First-principles data

crystal & symmetry & functional & cell volume (Z = 2) [Å³] \\
\hline
Nb2Co2GeGa & Pmc2_1, orthorhombic & MACE-MPA-0 (machine-learned potential) & 172.1 \\